When BaCa2P2 (P-3m1) is calculated with vdW-DF2, the theoretical E_g is 1.53 eV.